Crystal	Symmetry	Functional	Remark	Result
BaBiO2Br	I4mm	DFT (PBEsol)	-	cell volume V (10 atoms) 221.5 Å³
ScIrAl5 intermetallic	P4/mmm	r2SCAN meta-GGA	-	cell volume V 119.1 Å³; number of atoms in the cell 7; volume per atom 17.01 Å³
Ta3N5	Cmcm	PET-OMAD-S+D3(BJ) (machine-learned potential)	-	conventional cell volume 399.9 Å³; number of formula units Z 4
Y6MnTe2 (yttrium manganese telluride)	P-62m	r2SCAN+rVV10	-	unit cell volume (Z = 1) 247.3 Å³; volume per atom 27.48 Å³
Ti4Pd4Cu4Ga2AlIn	I-42m	SOGGA11	-	unit cell volume 492.5 Å³; number of formula units Z 2; volume per atom 15.39 Å³
ScAu2Si (scandium gold silicide)	Cmcm	r2SCAN meta-GGA	-	unit cell volume (Z = 4) 280.3 Å³
Nb5Pt3Si8 (niobium platinum silicide)	Pm	PET-OMAD-S (machine-learned potential)	-	unit cell volume (16 atoms) 239.6 Å³; volume per atom 14.97 Å³
InPF6	R-3	DFT (PBEsol)	-	cell volume V (hexagonal axes, 24 atoms) 350.6 Å³; volume per atom 14.61 Å³
ZnTe (zinc telluride)	P63mc	DFT (PBEsol)	-	cell volume V (Z = 4) 222.2 Å³
CeU3Np2S6 (cerium uranium neptunium sulfide)	C2/m	r2SCAN meta-GGA	-	unit cell volume (24 atoms) 536.6 Å³; volume per atom 22.36 Å³
rock-salt SrTe	-	DFT (PBEsol)	-	cell volume (Z = 4) 288.3 Å³; volume per atom 36.04 Å³
Ra3Lu4O9 (radium lutetium oxide)	R-3	r2SCAN meta-GGA	-	volume of the conventional unit cell (hexagonal axes, Z = 3) 796.3 Å³
ZnV2O6 (zinc vanadium oxide)	C2	PET-MAD-S 1.6 (machine-learned potential)	doubtful	unit cell volume (18 atoms) 229.1 Å³; volume per atom 12.73 Å³
YScRhPt intermetallic	P4mm	r2SCAN meta-GGA	-	cell volume V (4 atoms) 75.20 Å³
Cu2F5 (copper fluoride)	P-1	r2SCAN meta-GGA	-	unit cell volume 328.4 Å³; number of atoms in the cell 28
WMo2TiSe8 (tungsten molybdenum titanium selenide)	P3m1	vdW-DF2	-	volume of the conventional unit cell (12 atoms) 285.9 Å³
TiSiCSn	Pmm2	rev-vdW-DF2	-	unit cell volume (4 atoms) 69.47 Å³; volume per atom 17.37 Å³
ordered CdS0.125Se0.125Te0.75	Pmm2	Stillinger-Weber (force field)	-	unit cell volume 510.1 Å³; number of atoms in the cell 16
TlBeAlO4 (thallium beryllium aluminum oxide)	Pnma	r2SCAN meta-GGA	-	volume of the conventional unit cell (Z = 4) 290.4 Å³; volume per atom 10.37 Å³
Cs2Hf4O9	C2/m	r2SCANh	-	volume of the unit cell 452.1 Å³; number of formula units Z 2; volume per atom 15.07 Å³
Th3Te3H3IBr2	Cm	r2SCAN+rVV10	-	unit cell volume 653.5 Å³; number of atoms in the cell 24
CsCmPo2	R-3m	r2SCAN+rVV10	-	volume of the unit cell (hexagonal axes, 12 atoms) 513.8 Å³
Mg3CuZn2 intermetallic	P4/mmm	DFT (PBEsol)	-	conventional cell volume (Z = 1) 98.98 Å³
Rb3S2F	P63/m	r2SCAN+rVV10	-	cell volume 345.5 Å³; number of atoms in the cell 12